Compound, Space group, Functional, Total magnetic moment per atom [μ_B/atom]
K₂BaO₂, P-3m1, DFT-r2SCAN, 0.00
NaAlSiS₄, I-4, DFT-r2SCAN, 0.00
Ca4Zr5Te4O26, C2, DFT-r2SCAN, 0.00
LiCuFe2Se4, I-4, r²SCAN+rVV10, 0.00